DFT results

r2SCAN run on Hf2MoZn2 [Cmmm, No. 65] finished: single-crystal elastic constant C44 = 20.5 GPa, single-crystal elastic constant C55 = 55.5 GPa, single-crystal elastic constant C66 = 43.9 GPa
r²SCAN+rVV10 with HSE06 band edges run on Mg2CdZnSe4 [I-42m], Li on Mg's site, in the growth that favours it most (remark: further charges may be stable) finished: formation energy with the Fermi level at midgap = 0.28 eV